First-principles data

Y₂Mo₃O₁₂ in P-42₁m by DFT-r2SCAN -> powder d 1.49 pm/V, largest d with pump and harmonic polarised alike 2.03 pm/V, Miller ratio 0.135 pm/V
sulvanite-type Cu3VTe4 in P-43m by DFT-r2SCAN -> powder d 26.0 pm/V, largest d with pump and harmonic polarised alike 35.5 pm/V, refractive index 3.266, Miller ratio 0.029 pm/V
Ag₅BiF₈ in I-4 by DFT-r2SCAN -> powder d 0.97 pm/V, largest d with pump and harmonic polarised alike 1.33 pm/V, Miller ratio 0.043 pm/V